MgSnBr6 in R-3
functional: SevenNet-0 (machine-learned potential)
conventional cell volume (hexagonal axes, 24 atoms): 740.3 Å³

CuGa2AsTe2 in I-4m2
functional: DFT-LDA
cell volume (Z = 2): 295.9 Å³
volume per atom: 24.66 Å³

LaNbVSi2C in P4/mmm
functional: GGA-PBEsol
unit cell volume: 389.7 Å³
number of atoms in the cell: 24

Y3Si6N11 in P4bm
functional: r²SCAN
unit-cell volume: 475.2 Å³
number of atoms in the cell: 40

YPd3O4 in Pm-3n
functional: GGA-PBEsol
unit-cell volume (Z = 2): 192.5 Å³
volume per atom: 12.03 Å³

Heusler MnCo2Si in Fm-3m
functional: GGA-PBE
unit cell volume: 178.0 Å³
number of formula units Z: 4

NdRhSi3 in I4mm
functional: mBEEF
unit-cell volume (Z = 2): 170.9 Å³

Cs2ScCoBr6 in P-3m1
functional: GGA-PBEsol
unit cell volume (Z = 1): 301.6 Å³
volume per atom: 30.16 Å³

Cs2SiF6 in Fm-3m
functional: vdW-DF2
unit-cell volume: 717.5 Å³
number of formula units Z: 4
volume per atom: 19.93 Å³

La2ScFeO6 in P4/mmm
functional: GGA-PBE
volume of the conventional unit cell: 124.8 Å³
number of formula units Z: 1
volume per atom: 12.48 Å³

SrCa(O2)2 in C2/m
functional: r²SCAN
unit cell volume (12 atoms): 162.8 Å³

Ba3SrTi4O12 in I4mm
functional: r²SCAN
cell volume V (40 atoms): 508.4 Å³
volume per atom: 12.71 Å³

TbFe6Ge6 in Cmcm
functional: r²SCAN
unit-cell volume (52 atoms): 742.6 Å³

In2Al5GaTe2Se2S4 in Cm
functional: HSE06+D3
conventional cell volume: 834.9 Å³
number of formula units Z: 2

Ni8N in Fm-3m
functional: MACE-MPA-0 (machine-learned potential)
volume of the unit cell (Z = 4): 373.0 Å³
volume per atom: 10.36 Å³

Mg2Cd4TeSe5 in P1
functional: HSE
volume of the unit cell (Z = 1): 349.5 Å³